First-principles data

Crystal  Symmetry  Functional  Remark  Result
ScMnAu4  P4/mmm  PBEsol  -  volume of the conventional unit cell 101.8 Å³; number of formula units Z 1
body-centered cubic V  -  PBEsol  -  unit cell volume (2 atoms) 25.90 Å³; volume per atom 12.95 Å³
trigonal In2GaAl3N6  No. 156  r2SCAN  -  conventional cell volume (Z = 1) 146.7 Å³
Al2O2Te  I4/mmm  r2SCAN  -  volume of the conventional unit cell (Z = 2) 137.9 Å³
MgZnSn2O6  R3  RPBE  -  conventional cell volume (hexagonal axes, 30 atoms) 364.5 Å³
tetragonal VNbO4  No. 119  PBE  -  unit-cell volume (Z = 2) 148.5 Å³
Ba2Ni2Si3Ge  Pm  PBEsol  -  unit cell volume 159.1 Å³; number of formula units Z 1
tetragonal AmMg2H6  No. 123  r2SCAN  -  volume of the conventional unit cell 108.5 Å³; number of formula units Z 1; volume per atom 12.05 Å³
tetragonal SiSeS  No. 127  SevenNet-l3i5 (machine-learned potential)  doubtful: it relaxed to a cell whose proportions differ from the given one's by over 8%  volume of the conventional unit cell (12 atoms) 229.1 Å³
rhombohedral CsLuTe2  No. 166  PBEsol  -  unit cell volume (hexagonal axes) 438.9 Å³; number of formula units Z 3; volume per atom 36.58 Å³
monoclinic WPtS2Se2  No. 12  r²SCAN+rVV10  -  cell volume (Z = 2) 247.4 Å³; volume per atom 20.62 Å³
LiCaAlF6  P-31c  optB86b-vdW  -  cell volume V (18 atoms) 210.8 Å³
trigonal PbSiC2  No. 156  PET-MAD-S 1.6 (machine-learned potential)  -  cell volume V (4 atoms) 56.96 Å³
trigonal Ti2MoRu9  No. 164  PET-MAD-S 1.6 (machine-learned potential)  -  unit cell volume (Z = 1) 168.5 Å³; volume per atom 14.04 Å³
tetragonal WMo2Ni2  No. 107  PBEsol  -  volume of the unit cell (10 atoms) 134.2 Å³; volume per atom 13.42 Å³
BaSn(AsO4)2  P321  r2SCAN  -  unit cell volume (Z = 1) 183.4 Å³; volume per atom 15.28 Å³
tetragonal KZn4As3  No. 123  PBEsol+D3  -  cell volume V (8 atoms) 163.5 Å³
zircon-type DyVO4  -  rVV10  -  cell volume V 328.6 Å³; number of formula units Z 4; volume per atom 13.69 Å³
orthorhombic Ir3Zn  No. 65  HSE12  -  unit cell volume 111.0 Å³; number of atoms in the cell 8
tetragonal Sr2FeBiO6  No. 123  SevenNet-l3i5 (machine-learned potential)  -  cell volume V (10 atoms) 140.5 Å³
tetragonal Hf4Sn2SiGeO16  No. 115  r2SCAN  -  volume of the conventional unit cell 289.1 Å³; number of formula units Z 1
orthorhombic Hg2CdZnSeS3  No. 25  r²SCAN+rVV10  -  unit cell volume (8 atoms) 196.2 Å³; volume per atom 24.52 Å³
rhombohedral SnGeSeTe  No. 160  PET-OMAD-S (machine-learned potential)  -  cell volume V (hexagonal axes) 316.2 Å³; number of formula units Z 3; volume per atom 26.35 Å³
CsInMo2O8  P-3m1  PBEsol  -  conventional cell volume (12 atoms) 240.4 Å³
rhombohedral GaAlO3  No. 161  PBE  -  unit cell volume (hexagonal axes) 282.6 Å³; number of atoms in the cell 30
tetragonal MgHg2Te3  No. 119  SOGGA  -  cell volume (Z = 2) 405.3 Å³; volume per atom 33.78 Å³
tetragonal Ag2MgGeS4  No. 82  PBE+D3(BJ)  -  conventional cell volume (16 atoms) 355.9 Å³
orthorhombic CaTa2O6  No. 26  r2SCAN  -  unit-cell volume (18 atoms) 232.4 Å³
monoclinic CsAgAu2Te2  No. 12  r2SCAN  -  unit cell volume (12 atoms) 452.5 Å³
monoclinic Ba3Sc2Bi4  No. 12  PBEsol  -  volume of the conventional unit cell (Z = 2) 673.0 Å³
orthorhombic Cd2SbNbAs4  No. 25  optB86b-vdW  -  cell volume V (Z = 1) 228.3 Å³
trigonal InGaNAs  No. 156  MACE-MPA-0 (machine-learned potential)  -  unit cell volume 236.6 Å³; number of atoms in the cell 12; volume per atom 19.72 Å³